First-principles data

## cubic ZnS(110) on a rhombohedral Ga2O3(01-12) substrate
r2SCAN+rVV10 with HSE06 band edges results
valence band discontinuity ΔE_v (positive if higher in ZnS): 1.97 eV
conduction band discontinuity ΔE_c (positive if higher in ZnS): 0.738 eV

## MgS(100) on a Ba2SnO4(001) substrate
r2SCAN+rVV10 with HSE06 band edges results
valence band discontinuity ΔE_v (positive if higher in MgS): 0.53 eV
conduction band discontinuity ΔE_c (positive if higher in MgS): -0.05 eV